Calculated properties

- a-HfO₂ covered by largely disordered Ba₃Pt, with 2 interfacial O atoms per nm²: r2SCAN with HSE06 band edges (remark: a learned potential made the glass; doubtful) Schottky barrier height for holes 4.637 eV
- cubic Laves phase ThOs₂: r2SCAN magnetic moment per atom 0.00 μB/atom
- Ti₄SnO₁₀ (space group P1̄), conduction electrons: r2SCAN + SOC thermopower S with 1e+18 carriers/cm³ at 300 K -596 uV/K, thermopower S with 1e+19 carriers/cm³ at 300 K -400 uV/K, thermopower S with 1e+20 carriers/cm³ at 300 K -217 uV/K, thermopower S with 1e+21 carriers/cm³ at 300 K -82 uV/K
- CuV₂S₄ (space group Fd3̄m): BEEF-vdW E_form -0.77 eV/atom
- BaV₁₃O₁₈ (space group P1̄): r2SCAN+U shifted to the HSE06 gap calculated offset of the absorption onset above the band gap 0.07 eV, absorption threshold for vertical transitions at α = 10 μm⁻¹ 1.59 eV, absorption coefficient at 589 nm from direct transitions 41 per μm, limiting efficiency of a 0.5-micrometre-thick solar cell based on the direct absorption spectrum 30.5 %
- CsInH (space group R-3m): r2SCAN+rVV10 450 nm reflectance 37 %, 550 nm reflectance 36 %, 633 nm reflectance 32 %, 650 nm reflectance 33 %
- GeAs₂O₇ (space group P1̄), (010) surface, terminated by half a layer of Ge, with O beneath, from the bulk band edges: HSE06 surface ionization potential (IP) 9.99 eV
- AlN (space group P42/mnm), interstitial Al: DD-RSH-CAM (remark: further charges may be stable) (3+/2+) level relative to the valence band maximum 4.42 eV, (3+/2+) level's depth below the conduction band minimum 1.72 eV, (2+/1+) level relative to the valence band maximum 4.46 eV, (2+/1+) level's depth below the conduction band minimum 1.67 eV, (1+/1-) level relative to the valence band maximum 5.35 eV, (1+/1-) level's depth below the conduction band minimum 0.78 eV
- lead-tin yellow type I (Pb₂SnO₄) (space group P4₂/mbc): r2SCAN valence-band separation Ev1 − Ev2 0.00 eV
- NbFe4Ga (space group F-43m): r2SCAN optical dielectric constant (real part, 633 nm) 2.3, imaginary part of the relative permittivity at 633 nm 22
- La₄GaSe₃ (space group Pm3̄m): r2SCAN+rVV10 450 nm reflectance 26 %, 550 nm reflectance 33 %, 633 nm reflectance 39 %, 650 nm reflectance 39 %
- Au₄Sn (space group C2/m): r2SCAN bulk resistivity times mean free path along the axis where the product is largest 14.4 ×10⁻¹⁶ Ω m²
- Hf2SnO5 (space group P21/c), Sc on Hf's site: a hydrogen-like model (on r2SCAN+rVV10's band mass) (remark: a hydrogen-like estimate) acceptor transition level of the defect above the valence band maximum (HSE06) 0.06 eV, ionisation energy of the defect's deepest level with respect to the nearer band edge (HSE06) 0.06 eV
- cubic perovskite barium zirconate, Zr monovacancy: HSE06 (0/4-) level relative to the valence band maximum 1.44 eV, (0/4-) level's depth below the conduction band minimum 3.25 eV
- Sc₃InCN (space group P3̄m1): r2SCAN 450 nm reflectance 34 %, 550 nm reflectance 45 %, 633 nm reflectance 53 %, 650 nm reflectance 53 %
- La₃As₂Te (space group P3̄m1): PBEsol + SOC a-axis plasma energy 3.4 eV, c-axis plasma frequency 2.1 eV